{"formula": "Hf4BN3", "sg": "C2/m", "xc": "r2SCAN", "unit cell volume (16 atoms) [Å³]": 194.7}
{"formula": "Zr3TiN4", "sg": "Cmmm, No. 65", "xc": "r2SCAN", "unit cell volume [Å³]": 183.4, "number of atoms in the cell": 16}
{"formula": "C13H16O4S2", "sg": "P21, No. 4", "xc": "r²SCAN+rVV10", "unit cell volume (Z = 2) [Å³]": 669.9}
{"formula": "FeIr5", "sg": "Cmmm, No. 65", "xc": "HSE06", "unit cell volume (Z = 2) [Å³]": 166.8}
{"formula": "Pb5ZnS3Te3", "sg": "P3m1, No. 156", "xc": "r2SCAN", "unit cell volume [Å³]": 352.5, "number of atoms in the cell": 12}
{"formula": "NaTiNBr", "sg": "R3m", "xc": "revPBE", "unit cell volume (hexagonal axes, 12 atoms) [Å³]": 203.7}
{"formula": "monoclinic tetrathiafulvalene (C6H4S4)", "xc": "r²SCAN+rVV10", "unit cell volume [Å³]": 377.4, "number of formula units Z": 2, "volume per atom [Å³]": 13.48}
{"formula": "NaNbO3", "sg": "Pna21, No. 33", "xc": "LDA", "unit cell volume [Å³]": 226.3, "number of atoms in the cell": 20}
{"formula": "LiCd", "sg": "Pm-3m, No. 221", "xc": "revPBE", "unit cell volume (2 atoms) [Å³]": 37.77}
{"formula": "alpha-CF4", "xc": "PET-OMat-S+D3(BJ) (machine-learned potential)", "unit cell volume (20 atoms) [Å³]": 276.1}
{"formula": "BAl3As4", "sg": "P-4m2, No. 115", "xc": "PET-OMAD-S (machine-learned potential)", "unit cell volume (8 atoms) [Å³]": 163.4}
{"formula": "Zr4ZnGa3", "sg": "Pmm2", "xc": "r2SCAN", "unit cell volume [Å³]": 153.8, "number of atoms in the cell": 8}
{"formula": "Ti2NbVPt12", "sg": "I4/mmm, No. 139", "xc": "r2SCAN", "unit cell volume (Z = 2) [Å³]": 487.6, "volume per atom [Å³]": 15.24}
{"formula": "Nb2SeS3", "sg": "P-3m1, No. 164", "xc": "r2SCAN", "unit cell volume [Å³]": 253.7, "number of formula units Z": 2, "volume per atom [Å³]": 21.14}
{"formula": "RuPtRh2Al8", "sg": "C2/m, No. 12", "xc": "PBE", "unit cell volume [Å³]": 413.4, "number of atoms in the cell": 24}
{"formula": "Sr3NdGe4O12", "sg": "Im-3m, No. 229", "xc": "r²SCAN+rVV10", "unit cell volume [Å³]": 452.4, "number of atoms in the cell": 40}